When ordered Mg0.25Zn0.5Hg0.25S0.25Te0.75 (Amm2) is calculated with GGA-PBEsol, the volume of the conventional unit cell (16 atoms) is 455.1 Å³.
We ran HSE on BaSrSn4As4 (P-3m1) and found that its volume of the conventional unit cell is 305.8 Å³ and its number of atoms in the cell is 10.
We ran r²SCAN on CuMg14AlO16 (P4/mmm) and found that its volume of the conventional unit cell is 297.6 Å³ and its number of atoms in the cell is 32.
We ran SevenNet-l3i5 (machine-learned potential) on HfNbO4 (P21/m) (remark: doubtful: it relaxed to a cell whose proportions differ from the given one's by over 8%) and found that its volume of the conventional unit cell is 137.4 Å³ and its number of atoms in the cell is 12.
When Mg2CdZn2O5 (Imm2) is calculated with GGA-PBEsol, the volume of the conventional unit cell is 252.1 Å³ and the number of formula units Z is 2.
We ran optPBE-vdW on In (R-3m) and found that its volume of the conventional unit cell (hexagonal axes) is 255.6 Å³ and its number of atoms in the cell is 9.
When SrCaPCl (P3m1) is calculated with r2SCAN+rVV10, the volume of the conventional unit cell is 123.1 Å³ and the number of atoms in the cell is 4.
We ran BLYP on CeRu4Sb12 (Im-3) and found that its volume of the conventional unit cell is 879.6 Å³ and its number of atoms in the cell is 34.
We ran GGA-PBEsol on GeSiO4 (P-421m) and found that its volume of the conventional unit cell is 104.4 Å³ and its number of formula units Z is 2.
When BaSr(CN2)2 (P4/nbm) is calculated with r²SCAN, the volume of the conventional unit cell (16 atoms) is 241.8 Å³ and the volume per atom is 15.11 Å³.
We ran rev-vdW-DF2 on HfGeTe4 (Cmc21) and found that its volume of the conventional unit cell (24 atoms) is 722.9 Å³.
We ran HSE on MgHfSb (P4/nmm) and found that its volume of the conventional unit cell (Z = 2) is 136.4 Å³ and its volume per atom is 22.73 Å³.
When Nb4BCTe2 (P-3m1) is calculated with GGA-PBEsol, the volume of the conventional unit cell is 128.4 Å³, the number of atoms in the cell is 8 and the volume per atom is 16.05 Å³.
When ThCo (Cmcm) is calculated with GGA-PBEsol, the volume of the conventional unit cell (8 atoms) is 157.7 Å³ and the volume per atom is 19.71 Å³.
We ran GGA-PBEsol on Be2Sn2PAs3 (C2) and found that its volume of the conventional unit cell is 340.5 Å³, its number of formula units Z is 2 and its volume per atom is 21.28 Å³.
When Ti4ZrV3C4 (R3m) is calculated with r²SCAN, the volume of the conventional unit cell (hexagonal axes, 36 atoms) is 462.5 Å³.
We ran r²SCAN on Tc2Os2C (P63/mmc) and found that its volume of the conventional unit cell (Z = 2) is 123.6 Å³.
We ran SevenNet-0 (machine-learned potential) on HfNbVMoO6 (R3) and found that its volume of the conventional unit cell (hexagonal axes) is 365.0 Å³, its number of atoms in the cell is 30 and its volume per atom is 12.17 Å³.
We ran r²SCAN on Mn3Rh3Se8 (R-3m) and found that its volume of the conventional unit cell (hexagonal axes, 42 atoms) is 883.7 Å³.
We ran GGA-PBEsol on YCuSe2 (P2/m) and found that its volume of the conventional unit cell is 177.7 Å³ and its number of formula units Z is 2.
When ilmenite-type LiTaO3 is calculated with GGA-PBE, the volume of the conventional unit cell (hexagonal axes) is 346.6 Å³, the number of atoms in the cell is 30 and the volume per atom is 11.55 Å³.
We ran HISS on W2IrCu (Fmmm) and found that its volume of the conventional unit cell (Z = 4) is 226.6 Å³.
We ran r2SCAN+rVV10 on TaAlRu4 (F-43m) and found that its volume of the conventional unit cell is 358.6 Å³ and its number of atoms in the cell is 24.
When NbMo4WCN5 (Pm) is calculated with r²SCAN, the volume of the conventional unit cell is 123.1 Å³, the number of atoms in the cell is 12 and the volume per atom is 10.26 Å³.